Calculated properties

β-Si$_3$N$_4$, complex formed by a magnesium-for-silicon substitution and oxygen at an interstitial site / DFT (r2SCAN) (remark: Mg_Si–O_i(+1) can rearrange into a lower defect; Mg_Si–O_i can rearrange into a lower defect) / binding energy (positive if they attract) (Mg_Si(0) + O_i(+1) → Mg_Si–O_i(+1)) 1.44 eV
Li$_2$MnN$_2$ in P-3m1 / DFT (r2SCAN) / volume 8.2 Å³ per atom
CaCu$_4$P$_3$ in P4/mmm / DFT (r2SCAN) / permittivity at 633 nm (ε1) 6.7 / permittivity at 633 nm (ε2) 8.3
Ba$_2$GaSbO in P2$_1$/m, mobile electrons / HSE06 + spin-orbit coupling / Seebeck coefficient at 300 K (doping 1e+18 per cm³) -334 μV/K / Seebeck coefficient at 300 K (doping 1e+19 per cm³) -155 μV/K / Seebeck coefficient at 300 K (doping 1e+20 per cm³) -54 μV/K
AgHgSe in C2/m / r2SCAN+rVV10 / electron density of states mass 0.55 m_e / effective density of conduction states at 300 K 1e+19 per cm³ / distance to the next conduction band 0.10 eV / hole mass 0.52 m_e / hole density of states mass 1.1 m_e / effective density of valence states at 300 K 3e+19 per cm³
MgFeVO4 in P41 / r2SCAN+U / volume 10.7 Å³ per atom
orthorhombic LaYO$_3$(100)/fcc Ni(110) stack / r2SCAN+rVV10 (remark: an idealized interface; this method failed its lab check) / inverse interface capacitance with frozen ions -1.0 m²/F / added equivalent oxide thickness with frozen ions -0.3 Å
ordered LiGa$_{0.5}$Al$_{0.5}$Se$_2$ in I-4 / DFT (r2SCAN) / rms displacement at 298 K (Se, c) 0.115 Å / rms displacement at 298 K (Se, perpendicular to c) 0.109 Å
KGeVCl$_6$ in C2, up-up-down-down spin configuration / SCAN0 / net magnetic moment 0.00 μB per atom
C12H9Cl2NO4 in P-1 / r2SCAN+rVV10 / energy above hull 289 meV/atom / cohesive energy 5.03 eV/atom / density 1.71 g/cm³
MnFeGe in Pnma / DFT (r2SCAN) / electrons per atom (filled shells, Mn 3d) 5.8 / band centre from the Fermi level (filled shells, Mn 3d) -2.56 eV / electrons per atom (filled shells, Fe 3d) 6.8 / band centre from the Fermi level (filled shells, Fe 3d) -2.49 eV / electrons per atom (filled shells, Ge 4s) 1.5 / band centre from the Fermi level (filled shells, Ge 4s) -9.77 eV
SrHfSiO$_5$ in C2/c, mobile electrons / HSE06 + spin-orbit coupling / highest power factor over relaxation time (with a coefficient of at least 100 microvolt per K, 300 K) 3.1 ×10¹⁰ W/(m K² s) / highest power factor over relaxation time (with a coefficient of at least 100 microvolt per K, 600 K) 9.2 ×10¹⁰ W/(m K² s)
C20H8NiS12 in P-1 / r2SCAN+rVV10 / formation energy 0.13 eV per atom
Ba3W2O9 in R-3c / DFT (r2SCAN) / bulk modulus 76 GPa
cubic La(110)/orthorhombic Sr$_2$PdO$_3$(001) stack / r2SCAN+rVV10 / shortest distance across 2.23 Å / interface dipole 0.69 eV
C49-TiSi2 on Si(110) / DFT (r2SCAN) / interface energy 1.40 J/m²